Calculations on monoclinic YSbO4 (C2/c) (wavelength: 193, thickness: 1000, diameter: 30, bias: 2, gap: HSE06, bands: semilocal) with a photodiode's simulation (drift-diffusion, with HSE06's gap and AMSET on r2SCAN's bands) yield a photodetector bandwidth of 14.49 GHz, a QE at 193 nm of 100 %, a bandwidth-efficiency product (BEP) of 14.49 GHz and a saturation current density J_sat of 2068.2 A/cm².

With a photodiode's simulation (drift-diffusion, with HSE06's gap and AMSET on r2SCAN's bands), we obtain for orthorhombic Na2Zn2Si2O7 (Ama2) a photodetector bandwidth of 2.91 GHz, a bandwidth-efficiency product (BEP) of 2.91 GHz, a saturation current density J_sat of 194.5 A/cm² and a QE at 193 nm of 100 %.